[PBE] antifluorite Mg2Ge (space group Fm-3m), at 4.5 GPa: volume = 20 Å³ per atom
[r²SCAN] VNi2Si (space group #139): volume = 11 Å³ per atom